[r²SCAN with HSE06's shift] amorphous As27In18Ge10Se45 (remark: a learned potential made the glass; this method failed a lab check: Tauc gap, between like materials): calculated optical band gap (Tauc) = 1.084 eV
[r²SCAN with HSE06's shift] amorphous Ge28S19Sb36Te17 (remark: a learned potential made the glass; this method failed a lab check: Tauc gap, between like materials): calculated optical band gap (Tauc) = 0.435 eV
[r²SCAN with HSE06's shift] amorphous Ta40Zr40Ge20 oxide (remark: a learned potential made the glass): calculated optical band gap (Tauc) = 4.946 eV, refractive index n at λ = 633 nm = 2.059
[r²SCAN with HSE06's shift] amorphous HfO2-TiO2-Nb2O5 (24.2 mol% TiO2 and 5.3 mol% Nb2O5, balance HfO2) (remark: a learned potential made the glass): calculated optical band gap (Tauc) = 4.241 eV, refractive index n at λ = 633 nm = 2.168